DFT results

r2SCAN+rVV10 predicts that a-(In2O3)0.818(SnO2)0.182 (remark: a learned potential made the glass) has a ⟨Z*⟩ of In of 3.26 e, a ⟨Z*⟩ of O of -2.15 e and a ⟨Z*⟩ of Sn of 4.03 e.

r²SCAN gives tetragonal Zr2PdPt9 (P4/mmm, tetragonal) a Re ε_r at 633 nm wavelength of -4.2 and an Im(ε) at 633 nm of 40.

r2SCAN+rVV10 gives tetragonal Sr2Sb (I4/mmm, tetragonal) a ρ_calc of 4.43 g cm⁻³, a decomposition energy ΔE_d (compound minus competing phases) of 30 meV per atom, a crystal binding energy relative to isolated atoms of 3.29 eV per atom and a total DOS at the Fermi energy of 0.27 per eV per atom.

r2SCAN+rVV10 gives AgPb2NpS5 (Cmc21) a magnetization of 0.11 T.

r2SCAN+rVV10 predicts that triclinic Os2NBr8 (P-1, triclinic) has an energy above hull (E_hull) of 1 meV per atom, a crystal binding energy relative to isolated atoms of 3.28 eV per atom, a ρ_calc of 5.83 g cm⁻³ and a formation enthalpy with spin-orbit coupling of -0.205 eV per atom.

r2SCAN+rVV10 predicts that tetragonal BaO2 (110) covered by orthorhombic Mo2C (010) (remark: this method failed a lab check: work of separation) has a W_sep of 3.52 J m⁻².

r2SCAN+SOC predicts that holes in PdGa (P213) (remark: The undoped crystal's own electrons and holes change the coefficient by 10 μV/K or more up to 10²¹ per cm³ at 300 K, up to 10²¹ at 600 K and up to 10²¹ at 900 K, and the second set's often at heavier doping and lower temperature too. Those values hang on the overlap, and on giving electrons and holes the same relaxation time. HSE06 gives these bands no gap) has a largest ratio of power factor to scattering time at 300 K of 4.7 ×10¹⁰ W/(m K² s), a largest ratio of power factor to scattering time at 600 K of 13 ×10¹⁰ W/(m K² s) and a largest ratio of power factor to scattering time at 900 K of 20 ×10¹⁰ W/(m K² s).

r²SCAN predicts that monoclinic barium metaniobate (C2/m, monoclinic) (-2.4% [001] uniaxial strain) has a lowest zone-center optical phonon frequency (negative if imaginary) of 79.29 cm-1.

r²SCAN predicts that trigonal La2Cu7Al12 (P-3, trigonal) has an incompressibility of 98 GPa.

MACE-MPA-0 (machine-learned potential) predicts that monoclinic RhAgP2O8 (C2/m, monoclinic) has a lowest zone-center optical phonon frequency (negative if imaginary) of 49.17 cm-1.

vdW-DF2 predicts that KNbO3 (Amm2) (at 5 GPa) (remark: doubtful) has a harmonic average of the effective mass of holes over crystal directions of 1.691 m0.

r²SCAN predicts that orthorhombic Cs2Li14Pb3O14 (Immm, orthorhombic) has a mean Bader effective charge Q_B of Cs of 0.80 e, a mean Bader effective charge Q_B of Li of 0.88 e, a mean Bader effective charge Q_B of Pb of 2.02 e and a mean Bader effective charge Q_B of O of -1.43 e.

PBEsol+DMFT predicts that hexagonal Mn3Pb (P6_3/mmc, hexagonal) (external pressure of 2 GPa) has a theoretical band gap of 0.0 eV.

r²SCAN predicts that Ti3Ru4Ge (Pmmm) has a density of states at the Fermi level of 0.14 per eV per atom.

HSE06+SOC gives tetragonal BaAuTeF (P4/nmm, tetragonal) a σ/τ at zero doping and T = 900 K of 0.0017 ×10¹⁸ per Ω m s.

MACE-MPA-0 (machine-learned potential) predicts that MgZrSc5Sn (Amm2) has a formation enthalpy of -0.2 eV per atom.

r²SCAN gives C substituting for Si at the C54-TiSi2(111)/Si(001) interface (sheet concentration of 1.12×10¹⁴ atoms/cm²) (remark: another sort of site lies lower; a lone dopant may differ; an idealized interface; this method failed its lab check) a substitutional site energy on the Si site at the interface, relative to the main interface site of 0.75 eV, an E_bulk − E_interface for a substitutional dopant on the Si site of C54-TiSi2, with E_interface taken at the main interface site of 2.71 eV and a ΔE of the interstitial in bulk C54 TiSi2, referenced to the main interface site of 2.02 eV.

r²SCAN gives Pu2AsON (P3m1) a Pu spin moment magnitude (with SOC) of 3.56 Bohr magnetons, an As spin moment magnitude (with SOC) of 0.27 Bohr magnetons, a N spin moment magnitude (with SOC) of 0.25 Bohr magnetons and a total spin moment M_spin with spin–orbit coupling (SOC) of 7.73 μB per formula unit.

r2SCAN with HSE06 band edges gives a C-for-N substitution in tetragonal Ba3ZnON2 (P4/mmm, tetragonal) a PL FWHM (300 K, hole capture, initial charge -1) of 0.39 eV.

r²SCAN gives the (110) facet of tetragonal WMo2O6 (P4_2/mnm, tetragonal) an E_surf of 1.1 J m⁻².

r²SCAN gives orthorhombic Mg6Ni5Cu (Cmmm, orthorhombic) a Ni 3d PDOS per atom integrated over occupied states of 9.1, an E_F-referenced center of mass of the occupied Ni 3d partial DOS of -1.69 eV, a Cu 3d PDOS per atom integrated over occupied states of 9.9 and an E_F-referenced center of mass of the occupied Cu 3d partial DOS of -3.33 eV.

PET-MAD-S 1.6 (machine-learned potential) gives tetragonal BaCdGa3 (I-4m2, tetragonal) a cell volume per atom of 24 A^3/atom.

r²SCAN predicts that tetragonal GdYb(PO4)2 (I-4m2, tetragonal) has a m* of holes parallel to the (001) plane of 4.4 m0 and an effective mass of holes in the c direction of 10 m0.

r²SCAN gives Ba3MgTa2O9 (P-3m1) (at 600 K) a κ_ph ∥ a of 3.4 W/(m K), a lattice thermal conductivity along [010] of 3.4 W/(m K) and a lattice thermal conductivity along the c axis of 2.9 W/(m K).